DFT results

Crystal, Space group, Theory, Result
V2Mn4GeSi, I4mm, GGA-PBEsol, unit cell volume 361.9 Å³; number of formula units Z 4
YTiS, P4/nmm, HSE, unit cell volume (Z = 2) 123.4 Å³
WRh2, Cmcm, SevenNet-0 (machine-learned potential), unit cell volume (12 atoms) 176.3 Å³; volume per atom 14.69 Å³
TiCuAl, Imma, GGA-PBEsol, unit cell volume (Z = 4) 170.4 Å³
ordered Ga0.5Al0.5N, P3m1, GGA-PBEsol, unit cell volume 43.68 Å³; number of atoms in the cell 4
C18H4F4N4S4, P-1, r²SCAN+D3(BJ), unit cell volume 407.8 Å³; number of formula units Z 1; volume per atom 11.99 Å³
Hg2SeTe, R3m, Stillinger-Weber (force field), unit cell volume (hexagonal axes) 740.1 Å³; number of formula units Z 6
tantalum (Ta), P63/mmc, r²SCAN, unit cell volume (12 atoms) 222.7 Å³
HfTi2Al2, P4/mbm, GGA-PBEsol, unit cell volume (10 atoms) 172.4 Å³
In2AlGa3As6, P1, GGA-PBEsol, unit cell volume (12 atoms) 292.6 Å³
La3Ni2Cu3, Cmcm, r²SCAN, unit cell volume 677.1 Å³; number of formula units Z 4
HfReSe2Te2, P-6m2, r²SCAN+rVV10, unit cell volume 151.8 Å³; number of formula units Z 1
Li8HgCd3Cl16, Pmmm, r²SCAN+rVV10, unit cell volume 567.8 Å³; number of formula units Z 1; volume per atom 20.28 Å³
LaAgSb2, P4/nmm, r²SCAN+D3, unit cell volume 210.3 Å³; number of formula units Z 2; volume per atom 26.29 Å³
ScHfCo2, Fm-3m, PET-OMat-S (machine-learned potential), unit cell volume 248.0 Å³; number of atoms in the cell 16; volume per atom 15.50 Å³
Fe5Co2, Fmmm, GGA-PBEsol, unit cell volume 306.3 Å³; number of atoms in the cell 28